Calculated properties

We ran r²SCAN+SOC on Zr₃TiNb₂Sb₂ (space group I4mm, No. 107) and found that its conventional cell volume is 326.6 Å³, its number of formula units Z is 2 and its volume per atom is 20.41 Å³.